Simulation summary

r2SCAN gives Cs<sub>3</sub>Ca<sub>2</sub>H<sub>7</sub> (I4/mmm) a single-crystal elastic constant C11 of 42.1 GPa, a single-crystal elastic constant C12 of 9.7 GPa, a single-crystal elastic constant C13 of 8.0 GPa, a single-crystal elastic constant C33 of 36.4 GPa, a single-crystal elastic constant C44 of 8.7 GPa and a single-crystal elastic constant C66 of 18.0 GPa.
r2SCAN predicts that Ta<sub>3</sub>CoAl<sub>2</sub>C (Fd-3m) has a single-crystal elastic constant C11 of 449 GPa, a single-crystal elastic constant C12 of 119 GPa and a single-crystal elastic constant C44 of 171 GPa.
r2SCAN predicts that Cr<sub>2</sub>MnGaN (Pmm2) has a single-crystal elastic constant C11 of 223 GPa, a single-crystal elastic constant C12 of 39.7 GPa, a single-crystal elastic constant C13 of 63.5 GPa, a single-crystal elastic constant C22 of 221 GPa, a single-crystal elastic constant C23 of 52.1 GPa and a single-crystal elastic constant C33 of 245 GPa.
r2SCAN predicts that V<sub>4</sub>O<sub>5</sub>(AsO<sub>4</sub>)<sub>2</sub> (P1) has a single-crystal elastic constant C11 of 192 GPa, a single-crystal elastic constant C12 of 74.8 GPa, a single-crystal elastic constant C13 of 67.2 GPa, a single-crystal elastic constant C22 of 172 GPa, a single-crystal elastic constant C23 of 59.8 GPa and a single-crystal elastic constant C33 of 247 GPa.
r2SCAN gives NdZn2 (Imma) a single-crystal elastic constant C44 of 21.6 GPa, a single-crystal elastic constant C55 of 38.6 GPa and a single-crystal elastic constant C66 of 19.2 GPa.
r2SCAN predicts that Sc<sub>4</sub>CoAg<sub>3</sub> (P4/mmm) has a single-crystal elastic constant C11 of 132 GPa, a single-crystal elastic constant C12 of 61.2 GPa, a single-crystal elastic constant C13 of 78.2 GPa, a single-crystal elastic constant C33 of 118 GPa, a single-crystal elastic constant C44 of 50.6 GPa and a single-crystal elastic constant C66 of 42.2 GPa.
r2SCAN+rVV10 predicts that C<sub>18</sub>H<sub>8</sub>CuF<sub>4</sub>N<sub>2</sub>O<sub>4</sub> (P-1) has a single-crystal elastic constant C24 of -0.8 GPa, a single-crystal elastic constant C25 of -1.4 GPa, a single-crystal elastic constant C26 of 8.0 GPa, a single-crystal elastic constant C34 of -4.0 GPa, a single-crystal elastic constant C35 of -3.8 GPa and a single-crystal elastic constant C36 of 0.8 GPa.
r2SCAN+rVV10 gives Ba<sub>2</sub>C<sub>2</sub>I (P-1) a single-crystal elastic constant C44 of 16.9 GPa, a single-crystal elastic constant C55 of 22.8 GPa, a single-crystal elastic constant C66 of 20.6 GPa, a single-crystal elastic constant C14 of 6.3 GPa, a single-crystal elastic constant C15 of -3.1 GPa and a single-crystal elastic constant C16 of -3.0 GPa.
r2SCAN predicts that SrCuZnGe2 (I-4m2) has a single-crystal elastic constant C11 of 144 GPa, a single-crystal elastic constant C12 of 30.4 GPa, a single-crystal elastic constant C13 of 43.1 GPa, a single-crystal elastic constant C33 of 134 GPa, a single-crystal elastic constant C44 of 53.4 GPa and a single-crystal elastic constant C66 of 36.9 GPa.
r2SCAN predicts that CsRb<sub>2</sub>SiF<sub>7</sub> (P4/mbm) has a single-crystal elastic constant C11 of 43.9 GPa, a single-crystal elastic constant C12 of 23.9 GPa, a single-crystal elastic constant C13 of 19.8 GPa, a single-crystal elastic constant C33 of 63.4 GPa, a single-crystal elastic constant C44 of 16.9 GPa and a single-crystal elastic constant C66 of 17.2 GPa.
r2SCAN+rVV10 predicts that Ta2OTe4Br10 (P-1) has a single-crystal elastic constant C11 of 28.9 GPa, a single-crystal elastic constant C12 of 11.9 GPa, a single-crystal elastic constant C13 of 11.2 GPa, a single-crystal elastic constant C22 of 31.5 GPa, a single-crystal elastic constant C23 of 17.9 GPa and a single-crystal elastic constant C33 of 26.6 GPa.
r2SCAN predicts that Cu<sub>4</sub>InGa (F-43m) has a single-crystal elastic constant C11 of 177 GPa, a single-crystal elastic constant C12 of 95.3 GPa and a single-crystal elastic constant C44 of 57.4 GPa.
r2SCAN+rVV10 and r2SCAN predicts that Ag<sub>2</sub>In<sub>2</sub>Se<sub>3</sub>S (C2) has a single-crystal elastic constant C46 of 0.2 GPa.
r2SCAN+U predicts that CuCo(SO<sub>4</sub>)<sub>2</sub> (P2<sub>1</sub>/c) has a single-crystal elastic constant C44 of 45.3 GPa, a single-crystal elastic constant C55 of 39.9 GPa, a single-crystal elastic constant C66 of 48.4 GPa, a single-crystal elastic constant C15 of -22.3 GPa, a single-crystal elastic constant C25 of -5.7 GPa and a single-crystal elastic constant C35 of -24.8 GPa.
r2SCAN+rVV10 gives ZnIn2TeSe3 (P1) a single-crystal elastic constant C45 of -0.7 GPa, a single-crystal elastic constant C46 of 0.8 GPa and a single-crystal elastic constant C56 of 0.7 GPa.
r2SCAN gives Y<sub>5</sub>RhAu<sub>2</sub> (Pbam) a single-crystal elastic constant C11 of 76.3 GPa, a single-crystal elastic constant C12 of 55.8 GPa, a single-crystal elastic constant C13 of 68.0 GPa, a single-crystal elastic constant C22 of 108 GPa, a single-crystal elastic constant C23 of 63.3 GPa and a single-crystal elastic constant C33 of 110 GPa.
r2SCAN predicts that Y6SbS5 (C2/m) has a single-crystal elastic constant C11 of 152 GPa, a single-crystal elastic constant C12 of 49.8 GPa, a single-crystal elastic constant C13 of 67.1 GPa, a single-crystal elastic constant C22 of 152 GPa, a single-crystal elastic constant C23 of 68.0 GPa and a single-crystal elastic constant C33 of 132 GPa.
r2SCAN gives Zr<sub>2</sub>Zn<sub>3</sub>Al<sub>3</sub> (Pmmm) a single-crystal elastic constant C11 of 212 GPa, a single-crystal elastic constant C12 of 62.4 GPa, a single-crystal elastic constant C13 of 60.5 GPa, a single-crystal elastic constant C22 of 208 GPa, a single-crystal elastic constant C23 of 59.6 GPa and a single-crystal elastic constant C33 of 212 GPa.
r2SCAN predicts that Fe<sub>2</sub>Co<sub>4</sub>Ge<sub>2</sub>C (I4/mmm) has a single-crystal elastic constant C11 of 290 GPa, a single-crystal elastic constant C12 of 107 GPa, a single-crystal elastic constant C13 of 146 GPa, a single-crystal elastic constant C33 of 319 GPa, a single-crystal elastic constant C44 of 70.4 GPa and a single-crystal elastic constant C66 of 107 GPa.
r2SCAN predicts that ScHTe (P-6m2) has a single-crystal elastic constant C11 of 146 GPa, a single-crystal elastic constant C12 of 48.5 GPa, a single-crystal elastic constant C13 of 43.1 GPa, a single-crystal elastic constant C33 of 162 GPa and a single-crystal elastic constant C44 of 66.2 GPa.
r2SCAN gives Ti5Ge (P-62m) a single-crystal elastic constant C11 of 183 GPa, a single-crystal elastic constant C12 of 102 GPa, a single-crystal elastic constant C13 of 81.7 GPa, a single-crystal elastic constant C33 of 207 GPa and a single-crystal elastic constant C44 of 71.2 GPa.
r2SCAN+U gives SrV3O8 (C2/m) a single-crystal elastic constant C44 of 48.3 GPa, a single-crystal elastic constant C55 of 33.5 GPa, a single-crystal elastic constant C66 of 36.6 GPa, a single-crystal elastic constant C15 of -22.0 GPa, a single-crystal elastic constant C25 of -10.9 GPa and a single-crystal elastic constant C35 of -2.9 GPa.
r2SCAN+rVV10 predicts that C9H9N3O2 (P-1) has a single-crystal elastic constant C24 of -1.4 GPa, a single-crystal elastic constant C25 of -0.1 GPa, a single-crystal elastic constant C26 of 1.4 GPa, a single-crystal elastic constant C34 of 6.9 GPa, a single-crystal elastic constant C35 of 0.5 GPa and a single-crystal elastic constant C36 of 0.3 GPa.
r2SCAN predicts that Ca<sub>2</sub>Hf<sub>3</sub>S<sub>8</sub> (C2/m) has a single-crystal elastic constant C11 of 96.2 GPa, a single-crystal elastic constant C12 of 28.9 GPa, a single-crystal elastic constant C13 of 43.2 GPa, a single-crystal elastic constant C22 of 104 GPa, a single-crystal elastic constant C23 of 47.1 GPa and a single-crystal elastic constant C33 of 104 GPa.
r2SCAN gives Lu4Zr3O12 (P-1) a single-crystal elastic constant C45 of -1.3 GPa, a single-crystal elastic constant C46 of 1.8 GPa and a single-crystal elastic constant C56 of 5.5 GPa.